| crystal | space group | case | method | remark | relative energy vs. C2 ordering [meV/atom] |
|---|---|---|---|---|---|
| Be₂Ge₂PSbAs₂ | P1 | P1 order with 58% unlike pairs | HSE06 hybrid DFT | doubtful: it includes the strain energy of another functional's geometry | 29.19 |